r2SCAN predicts that Ca2CrO4 [I4/mmm] has a crystal density of 3.974 g/cm³, an average nearest-neighbor distance of 2.002 Å, a lattice parameter a of 3.694 Å, a cell length c of 12.01 Å and a mean distance between the chromium site and the 6 closest atoms of 1.887 Å.
r²SCAN+rVV10 gives orthorhombic Y2CuSe [Cmcm] a crystal density of 5.83 g/cm³, a ΔE vs. competing phases of 11 meV atom⁻¹, a cohesion energy of 5.03 eV/atom and a DOS(EF) of 0.53 per eV per atom.
r2SCAN predicts that LiMn2As [P-4m2] has a crystal density of 5.35 g/cm³, a ΔE vs. competing phases of 346 meV atom⁻¹, a cohesion energy of 2.92 eV/atom and a DOS(EF) of 0.43 per eV per atom.
r²SCAN+rVV10 predicts that amorphous Zr50Ti39La11 oxide (remark: a learned potential made the glass) has a volumetric mass density of 5.00 g/cm³.